DFT-PBEsol predicts that ordered Al0.2In0.8P0.4Sb0.6 in Cm, #8 has a formation energy referenced to the Imm2 phases of In5P2Sb3 and Al5P2Sb3 of 10.24 meV atom⁻¹.